DFT results

r2SCAN meta-GGA run on GaZr4P in P4/mcc, No. 124 finished: C11 = 218 GPa, C12 = 68.0 GPa, C13 = 89.2 GPa, C33 = 209 GPa, C44 = 107 GPa, C66 = 79.6 GPa
r2SCAN meta-GGA run on Zn2TiHf in P4/mmm, No. 123 finished: C11 = 158 GPa, C12 = 109 GPa, C13 = 106 GPa, C33 = 166 GPa, C44 = 97.0 GPa, C66 = 97.3 GPa
r2SCAN meta-GGA run on CdBeGe2As4 in I-4, No. 82 finished: C16 = 0.5 GPa
r2SCAN meta-GGA run on In3Y2Ge3 in Pmmm, No. 47 finished: C11 = 97.2 GPa, C12 = 60.6 GPa, C13 = 49.3 GPa, C22 = 93.5 GPa, C23 = 52.1 GPa, C33 = 111 GPa